DFT results

Compound & Space group & Functional & Magnetic moment [Bohr magnetons per atom] \\
\hline
LiHSe & Ama2, #40 & PBE & 0.0 \\
Co2UO6 & P-31m, #162 & HSE06 & 0.0 \\